* YZr$_{4}$N$_{6}$ [#63]: r²SCAN G 128 GPa, tensile modulus 320 GPa, Poisson's ratio (μ) 0.25, mass density 6.36 g/cm3, modulus of hydrostatic compression 214 GPa, Ranganathan–Ostoja-Starzewski anisotropy index 0.25
* CaPt$_{3}$AuB [#191]: r²SCAN G 59.4 GPa, tensile modulus 159 GPa, Poisson's ratio (μ) 0.34, mass density 13.9 g/cm3, modulus of hydrostatic compression 162 GPa, Ranganathan–Ostoja-Starzewski anisotropy index 0.55
* La$_{2}$IrZn$_{2}$ [#12]: r²SCAN G 20.8 GPa, tensile modulus 55.8 GPa, Poisson's ratio (μ) 0.34, mass density 8.14 g/cm3, modulus of hydrostatic compression 58.3 GPa, Ranganathan–Ostoja-Starzewski anisotropy index 0.31
* SrAgBiS$_{3}$ [#11]: r2SCAN+rVV10 G 25.9 GPa, tensile modulus 66.7 GPa, Poisson's ratio (μ) 0.29, mass density 5.69 g/cm3, modulus of hydrostatic compression 50.9 GPa, Ranganathan–Ostoja-Starzewski anisotropy index 0.73